First-principles data

## LaNpO2Te [Cmcm]
r²SCAN results
magnetic moment: 4.0 μB per formula unit

## Y2Te3 (yttrium(III) telluride) [P4_2/nmc]
r²SCAN results
magnetic moment: 0.00 μB per formula unit